[WC] HgPSe2 (R-3m): conventional cell volume (hexagonal axes) = 258.7 Å³, number of atoms in the cell = 12
[PBEsol] Hg3S2Se (Pmn21): unit cell volume = 317.5 Å³, number of formula units Z = 2
[HSE06+D3(BJ)] Ta3Te2Se4 (Cm): volume of the unit cell (Z = 2) = 390.6 Å³
[rVV10] chromium sulfide bromide (Pmmn): unit cell volume (6 atoms) = 135.1 Å³
[PBE+D3] InGaAl2N4 (I-4): conventional cell volume = 191.6 Å³, number of formula units Z = 2
[PET-OMAD-S (machine-learned potential)] Sn2Ge3Si3 (R3m): volume of the unit cell (hexagonal axes, 24 atoms) = 584.9 Å³
[PBE] WSi2C3 (P3m1): cell volume V (Z = 1) = 68.16 Å³
[r2SCAN] VSi (Fm-3m): volume of the conventional unit cell (8 atoms) = 115.4 Å³, volume per atom = 14.42 Å³
[r²SCAN0] indium(I) iodide (Cmcm): unit cell volume (Z = 4) = 305.5 Å³
[PBEsol] Al4NAs3 (Amm2): cell volume (Z = 2) = 306.0 Å³
[r²SCAN+D3(BJ)] HfTi2Se6 (R-3): volume of the unit cell (hexagonal axes) = 620.3 Å³, number of formula units Z = 3
[r2SCAN] MgHgIn (Imm2): volume of the conventional unit cell = 137.3 Å³, number of atoms in the cell = 6
[PBEsol] ScIrGa (P-6m2): volume of the unit cell = 49.06 Å³, number of formula units Z = 1
[r2SCAN] MgGa2Al2 (I4/mmm): unit cell volume = 185.9 Å³, number of atoms in the cell = 10
[SOGGA11] SrAu2Sn (R-3m): volume of the unit cell (hexagonal axes) = 329.1 Å³, number of atoms in the cell = 12
[PBEsol] NaCdSi (P4/nmm): unit cell volume (6 atoms) = 134.5 Å³